{"compound": "B2 MnPd", "space_group": "Pm-3m", "system": "-1% biaxial strain in the (110) plane", "method": "GGA-PBEsol", "remark": "not the ground state; doubtful", "mean carrier speed at the Fermi energy [10⁵ m/s]": 4.867}
{"compound": "InTaO₄", "space_group": "Pnc2", "method": "HSE06 hybrid DFT", "calculated energy gap [eV]": 5.1}
{"compound": "AgZnGe", "space_group": "F4̄3m", "method": "vdW-DF3-opt1", "formation enthalpy [eV per atom]": 0.2}
{"compound": "HfS₂", "space_group": "P6₃/mmc", "method": "r2SCAN+rVV10", "E_exf per unit area [meV Å⁻²]": 11.2, "E_exf per atom [meV/atom]": 43, "interlayer binding energy for an energetically more favourable stacking [meV Å⁻²]": 16.9}
{"compound": "CuZnSnO4", "space_group": "Imma", "method": "r2SCAN+U", "occupation n_3d per Cu atom": 9.2, "centroid of the occupied Cu 3d PDOS (E_VBM = 0) [eV]": -3.34, "occupation n_3d per Zn atom": 9.9, "centroid of the occupied Zn 3d PDOS (E_VBM = 0) [eV]": -4.85, "occupation n_5s per Sn atom": 0.6, "centroid of the occupied Sn 5s PDOS (E_VBM = 0) [eV]": -6.92}
{"compound": "SrRhAl₂", "space_group": "Cmcm", "method": "r2SCAN meta-GGA", "occupation n_4d per Rh atom": 8.7, "EF-referenced center of mass of the occupied Rh 4d partial DOS [eV]": -2.61, "occupation n_3p per Al atom": 2.3, "EF-referenced center of mass of the occupied Al 3p partial DOS [eV]": -2.63}
{"compound": "CuPt-ordered Ga₀.₅Al₀.₅As", "space_group": "R3m", "method": "r2SCAN meta-GGA", "square root of the 1D mean-square displacement of Al at 0 K [pm]": 5.1, "square root of the 1D mean-square displacement of Al at room temperature [pm]": 9.1, "square root of the 1D mean-square displacement of Ga at 0 K [pm]": 4.3, "square root of the 1D mean-square displacement of Ga at room temperature [pm]": 9.2, "square root of the 1D mean-square displacement of As at 0 K [pm]": 4.0, "square root of the 1D mean-square displacement of As at room temperature [pm]": 8.5}
{"compound": "LiBeP", "space_group": "P4/nmm", "system": "(001) surface plane, Li termination above P", "method": "r2SCAN meta-GGA", "γ_surf [J/m²]": 0.4}
{"compound": "TlC₆OF₅", "space_group": "P1̄", "method": "r2SCAN+rVV10", "average net Bader charge per Tl atom [e]": 0.84, "average net Bader charge per C atom [e]": 0.63, "average net Bader charge per O atom [e]": -1.23, "average net Bader charge per F atom [e]": -0.68}
{"compound": "RbCo2SbCl8", "space_group": "R-3", "method": "HSE06 hybrid DFT", "calculated energy gap [eV]": 3.8}
{"compound": "Sr₂CaSnTe₄", "space_group": "P2/m", "method": "r2SCAN+rVV10", "ratio of bulk to shear moduli (K/G)": 1.65, "longitudinal sound velocity [km/s]": 3.77, "shear sound velocity [km/s]": 2.18, "Debye velocity [km/s]": 2.42, "Debye temperature (ΘD) [K]": 221, "κ_min [W/(m K)]": 0.43}
{"compound": "amorphous MgAl2O4", "system": "interstitial H, mean over sites, Fermi level at the valence band's top, against H2 molecules", "method": "HSE06 hybrid DFT", "remark": "this method failed its lab check; a learned potential made the glass", "formation energy for q = +1 [eV]": -3.25, "formation energy for q = 0 [eV]": 1.88, "formation energy for q = -1 [eV]": 4.36}
{"compound": "ZnHg3Te4", "space_group": "Amm2", "method": "GGA-PBEsol", "min. optical phonon freq. at Γ (imag. as negative) [1/cm]": 15.76}
{"compound": "Ba4PbTeSe4", "space_group": "I4/m", "system": "on the lattice of Sr4PbTeSe4", "method": "r2SCAN meta-GGA", "min. optical phonon freq. at Γ (imag. as negative) [1/cm]": 39.54, "one-third of the trace of the high-frequency dielectric tensor": 6.907, "mean long-wavelength refractive index": 2.628, "refractive index difference ne − no": 0.382}
{"compound": "WCoNi", "space_group": "Imm2", "method": "r2SCAN meta-GGA", "Co-site μ_spin magnitude (incl. SOC) [Bohr magnetons]": 1.28, "Ni-site μ_spin magnitude (incl. SOC) [Bohr magnetons]": 0.21}
{"compound": "La₄FeO₈", "space_group": "Cmmm", "method": "r2SCAN+U", "largest magnetic moment from the spin density integrated over an atomic sphere [Bohr magnetons]": 3.11}